Computed values

At the HSE06+SOC level, an AlxGa1−xP (x = 0.5625)/GaP heterostructure (substrate: GaP(001)) shows a conduction band offset E_c(GaP) − E_c(Al0.5625Ga0.4375P) of 0.337 eV, a valence band offset E_v(Al0.5625Ga0.4375P) − E_v(GaP) of -0.330 eV, a calculated band gap of Al0.5625Ga0.4375P of 2.211 eV and a calculated band gap of GaP of 2.218 eV. At the r²SCAN with HSE06 band edges level, Zr_La in LaSbO4 (lanthanum orthoantimonate) in P2_1/c, monoclinic (remark: further charges may be stable) shows a trap level E_t − E_v (1+/1-) of 3.77 eV and a trap depth E_c − E_t (1+/1-) of 1.19 eV. At the r²SCAN+rVV10 level, Na4Sc3CrTe8 in R-3m, rhombohedral shows a Weiss constant θ of -59 K. According to HISS, Y2Sc in Cmcm, orthorhombic has an electronic density of states near the Fermi level (within about 0.4 eV) of 1.464 states/eV per atom. At the r2SCAN meta-GGA level, La3Cu3Bi4 in I-43d shows a magnetization M of 0.00 μB/atom. According to r²SCAN+U, ZnScVO4 in C2/m, monoclinic has an energy above the ground-state hull of 30 meV per atom and a density of 4.76 g/cm3. At the rVV10 level, Vac_Pt^{0} (next to 5 Se and 1 Te) in Pt4SSe4Te3 in Cm, monoclinic (24-atom cell, from the pure elements) (remark: doubtful: it relaxed to a cell whose proportions differ from the given one's by over 8%) shows a formation enthalpy of 2.17 eV. At the r²SCAN+rVV10 level, WMo3Se4S4 in P3m1 shows a band gap pressure coefficient of -23.8 meV/GPa, a calculated dE_g/d ln V of 0.95 eV, a calculated a_V (lowest direct gap) of -1.34 eV and a hydrostatic bulk modulus of 39.9 GPa. According to r2SCAN meta-GGA, WCo3Al2 in P4/mmm, tetragonal has a second-order elastic constant C11 of 319 GPa, a second-order elastic constant C12 of 61.1 GPa, a second-order elastic constant C13 of 139 GPa, a second-order elastic constant C33 of 301 GPa, a second-order elastic constant C44 of 175 GPa and a second-order elastic constant C66 of 133 GPa. According to PBE0, the Vac_Zn-W_In complex in InGaZnO4 (IGZO) in P2/m, monoclinic (an ordered alloy) has a trap level E_t − E_v (2+/1+) of 0.75 eV and a trap level E_t − E_v (1+/0) of 3.13 eV. According to r2SCAN meta-GGA, Ba2ZnTeO6 in Fm-3m (at 600 K) has a median MFP of heat-carrying phonons of 6.6 nm, a median group velocity of heat-carrying phonons of 3.1 km/s and a median heat-carrier lifetime of 2.3 ps. At the r2SCAN meta-GGA level, Li2In2SiS6 in Cc, monoclinic shows a high-frequency dielectric constant of 4.68, an ionic permittivity of 4.23, an index of refraction of 2.16, a refractive index anisotropy (Δn) of 0.152, an optical reflectivity at photon energies below E_g of 0.135 and a high-frequency polarizability α_∞ of 32.3 Å³ per formula unit.